DFT results

Q: What does r2SCAN+rVV10 give for NbNBr (#166)?
A: The volume of the conventional unit cell (hexagonal axes, 18 atoms) is 313.9 Å³.

Q: What does rev-vdW-DF2 give for CdCu$_2$GeTe$_2$Se$_2$ (#42)?
A: The volume of the conventional unit cell is 858.7 Å³ and the number of formula units Z is 4.

Q: What does r2SCAN+rVV10 give for Zn$_2$CdO$_3$ (#9)?
A: The volume of the conventional unit cell (24 atoms) is 311.3 Å³ and the volume per atom is 12.97 Å³.

Task: estimate the LDA result for InAlSi$_2$S$_6$ (#149).
Answer: volume of the conventional unit cell 198.4 Å³ and number of atoms in the cell 10

Q: What does r2SCAN give for Ti2AuSi2 (P4/mbm)?
A: The volume of the conventional unit cell is 151.0 Å³, the number of atoms in the cell is 10 and the volume per atom is 15.10 Å³.

Q: What does PBE give for SmBaLiSe$_3$ (#63)?
A: The volume of the conventional unit cell is 665.0 Å³, the number of formula units Z is 4 and the volume per atom is 27.71 Å³.

Task: estimate the r2SCAN result for Mn$_4$TiTaB$_2$ (#38) (remark: doubtful).
Answer: volume of the conventional unit cell (Z = 2) 185.0 Å³ and volume per atom 11.56 Å³

Task: estimate the PBEsol result for SiO2 (P6222).
Answer: volume of the conventional unit cell 124.2 Å³ and number of atoms in the cell 9

Task: estimate the r2SCAN result for InCd$_2$CuS$_4$ (#121).
Answer: volume of the conventional unit cell (Z = 2) 371.5 Å³ and volume per atom 23.22 Å³

Q: What does r2SCAN give for In$_4$NPAs$_2$ (#25)?
A: The volume of the conventional unit cell is 192.4 Å³, the number of atoms in the cell is 8 and the volume per atom is 24.05 Å³.

Q: What does rev-vdW-DF2 give for SnCdGe$_2$O$_4$ (#99)?
A: The volume of the conventional unit cell (8 atoms) is 121.3 Å³.

Q: What does LDA give for AgPt$_2$V (#123)?
A: The volume of the conventional unit cell (4 atoms) is 57.49 Å³ and the volume per atom is 14.37 Å³.